We ran r2SCAN meta-GGA on CuGaTeS (space group #9) (remark: signs depend on the cell's orientation) and found that its piezoelectric strain coefficient (d31) is 0.9 pC/N, its piezoelectric strain coefficient (d32) is -0.9 pC/N, its piezoelectric strain coefficient (d33) is 0.0 pC/N and its piezoelectric strain coefficient (d35) is 0.0 pC/N.
When SrCrIrO6 (space group #149) is calculated with r2SCAN+U and HSE06 (remark: signs depend on the cell's orientation), the piezoelectric strain coefficient (d14) is -2.8 pC/N and the piezoelectric strain coefficient (d22) is 1.3 pC/N.
We ran r2SCAN meta-GGA on YIn(PO4)2 (space group #119) (remark: signs depend on the cell's orientation) and found that its piezoelectric strain coefficient (d15) is 2.8 pC/N and its piezoelectric strain coefficient (d31) is 0.2 pC/N.
We ran r2SCAN meta-GGA on Sr3Al3TaSi2O14 (space group P321) (remark: signs depend on the cell's orientation) and found that its piezoelectric strain coefficient (d11) is -4.2 pC/N and its piezoelectric strain coefficient (d14) is 0.1 pC/N.
When MnV(P2O7)2 (space group #1) is calculated with r2SCAN+U and HSE06 (remark: signs depend on the cell's orientation), the piezoelectric strain coefficient (d11) is -0.9 pC/N, the piezoelectric strain coefficient (d12) is 3.6 pC/N, the piezoelectric strain coefficient (d13) is -1.8 pC/N, the piezoelectric strain coefficient (d14) is -1.2 pC/N, the piezoelectric strain coefficient (d15) is 3.2 pC/N and the piezoelectric strain coefficient (d16) is 5.4 pC/N.
We ran r2SCAN meta-GGA on ordered BeTe0.6Se0.4 (space group #119) (remark: signs depend on the cell's orientation) and found that its piezoelectric strain coefficient (d15) is 4.9 pC/N and its piezoelectric strain coefficient (d31) is 2.4 pC/N.
We ran r2SCAN meta-GGA on tetragonal SiS2 (space group I-42d) (remark: signs depend on the cell's orientation) and found that its piezoelectric strain coefficient (d14) is 0.3 pC/N and its piezoelectric strain coefficient (d36) is 9.0 pC/N.
We ran r2SCAN+U and HSE06 on NiW3(PO4)6 (space group #1) (remark: signs depend on the cell's orientation) and found that its piezoelectric strain coefficient (d11) is -0.3 pC/N, its piezoelectric strain coefficient (d12) is 0.6 pC/N, its piezoelectric strain coefficient (d13) is 0.2 pC/N, its piezoelectric strain coefficient (d14) is -3.1 pC/N, its piezoelectric strain coefficient (d15) is 1.2 pC/N and its piezoelectric strain coefficient (d16) is 1.2 pC/N.
When BaSrAg2Se2F2 (space group #99) is calculated with r2SCAN meta-GGA (remark: signs depend on the cell's orientation), the piezoelectric strain coefficient (d15) is -5.1 pC/N, the piezoelectric strain coefficient (d31) is -2.1 pC/N and the piezoelectric strain coefficient (d33) is 2.9 pC/N.
We ran r2SCAN+rVV10 and r2SCAN on ordered InAs0.25P0.75 (space group #215) (remark: signs depend on the cell's orientation) and found that its piezoelectric strain coefficient (d14) is -0.2 pC/N.
When ordered Hg0.5Zn0.5S (space group #31) is calculated with r2SCAN meta-GGA (remark: signs depend on the cell's orientation), the piezoelectric strain coefficient (d15) is 10.7 pC/N, the piezoelectric strain coefficient (d24) is -13.8 pC/N, the piezoelectric strain coefficient (d31) is 6.3 pC/N, the piezoelectric strain coefficient (d32) is -4.2 pC/N and the piezoelectric strain coefficient (d33) is -0.8 pC/N.
When Ag3VSe3S (space group R3m) is calculated with r2SCAN+rVV10 and r2SCAN (remark: signs depend on the cell's orientation), the piezoelectric strain coefficient (d15) is 11.2 pC/N, the piezoelectric strain coefficient (d22) is 8.4 pC/N, the piezoelectric strain coefficient (d31) is 6.2 pC/N and the piezoelectric strain coefficient (d33) is -10.7 pC/N.
We ran r2SCAN+rVV10 and r2SCAN on Sb2Te2Se (space group R3m) (remark: signs depend on the cell's orientation) and found that its piezoelectric strain coefficient (d15) is -66.1 pC/N, its piezoelectric strain coefficient (d22) is 45.9 pC/N, its piezoelectric strain coefficient (d31) is 2.7 pC/N and its piezoelectric strain coefficient (d33) is -24.2 pC/N.